- CoBr2 (space group P-3m1): r2SCAN meta-GGA unit-cell volume 77.10 Å³, number of formula units Z 1, volume per atom 25.70 Å³
- Rb3CuC4 (space group I4/mmm): r2SCAN meta-GGA unit-cell volume (Z = 2) 472.8 Å³, volume per atom 29.55 Å³
- Ti3Rh4Au (space group R-3m): PET-OMAD-S (machine-learned potential) unit-cell volume (hexagonal axes) 349.4 Å³, number of atoms in the cell 24
- Y3AuZn2Ga3 (space group P-62m): BEEF-vdW unit-cell volume 185.7 Å³, number of atoms in the cell 9, volume per atom 20.63 Å³
- alpha-Sn: DFT (PBE) unit-cell volume 294.4 Å³, number of atoms in the cell 8
- NbSiC2 (space group R3m): SevenNet-l3i5 (machine-learned potential) unit-cell volume (hexagonal axes, Z = 3) 148.8 Å³
- Bi2GeTe4 (space group R-3m): r²SCAN+rVV10 unit-cell volume (hexagonal axes) 684.8 Å³, number of formula units Z 3
- rock-salt TiN (space group Fm-3m): PET-OMATPES (a learned potential that was trained on r²SCAN), at its own relaxed structure and not DFT's unit-cell volume (Z = 4) 76.24 Å³
- Mo3VSe8 (space group Pmm2): PBE+D3(BJ) unit-cell volume 233.1 Å³, number of formula units Z 1
- SnGeO2 (space group P4mm): r²SCAN+rVV10 unit-cell volume 61.39 Å³, number of formula units Z 1, volume per atom 15.35 Å³
- W2S3Te (space group P2/m): PET-OMat-S+D3(BJ) (machine-learned potential) unit-cell volume 232.0 Å³, number of atoms in the cell 12
- Ta5C2Ge2Sn (space group R3m): PET-MAD-S 1.6 (machine-learned potential) unit-cell volume (hexagonal axes) 527.7 Å³, number of formula units Z 3, volume per atom 17.59 Å³
- TaWS3Te (space group P3m1): PBE+D3(BJ) unit-cell volume (Z = 1) 117.4 Å³
- Pd6Al (space group R-3): SevenNet-0 (machine-learned potential) unit-cell volume (hexagonal axes) 319.3 Å³, number of formula units Z 3
- BaPd3Al2 (space group P6/mmm): r2SCAN meta-GGA unit-cell volume 115.9 Å³, number of formula units Z 1
- PtSbSe (space group Pmn2_1): r2SCAN meta-GGA unit-cell volume (Z = 2) 135.7 Å³
- CdIn4P4Se (space group R3m): DFT (PBEsol) unit-cell volume (hexagonal axes) 776.8 Å³, number of formula units Z 3, volume per atom 25.89 Å³
- RbAgO (space group P4/nmm): DFT (PBEsol) unit-cell volume 149.4 Å³, number of formula units Z 2, volume per atom 24.90 Å³
- Be2Si2AsP3 (space group C2): r2SCAN meta-GGA unit-cell volume 275.5 Å³, number of formula units Z 2, volume per atom 17.22 Å³
- ZrSn2S6 (space group C2/m): DFT-LDA unit-cell volume 392.2 Å³, number of formula units Z 2, volume per atom 21.79 Å³
- Ti4Al3 (space group P6/mmm): HSE12s+SOC unit-cell volume 112.2 Å³, number of formula units Z 1
- TaV2Ir3Rh3Zn3 (space group Imm2): DFT (PBEsol) unit-cell volume (Z = 2) 328.5 Å³, volume per atom 13.69 Å³
- Hg3AsS4Br (space group P6_3mc): r²SCAN+D4 unit-cell volume 455.4 Å³, number of formula units Z 2
- Pb4CdTe2Se3 (space group Cm): DFT-LDA unit-cell volume 565.8 Å³, number of atoms in the cell 20, volume per atom 28.29 Å³